Calculated properties

According to r2SCAN, K2(OH)Br (P21/m) has a C46 of -3.5 GPa. At the r2SCAN level, Al2CaS4 (Pnma) shows a C44 of 27.7 GPa, a C55 of 27.1 GPa and a C66 of 25.3 GPa. According to r2SCAN, VNi6Al (P4/mmm) has a C11 of 323 GPa, a C12 of 170 GPa, a C13 of 173 GPa, a C33 of 318 GPa, a C44 of 157 GPa and a C66 of 157 GPa. According to r²SCAN+U, MoTiSr3O7 (Imm2) has a C11 of 329 GPa, a C12 of 76.6 GPa, a C13 of 84.5 GPa, a C22 of 268 GPa, a C23 of 91.5 GPa and a C33 of 268 GPa.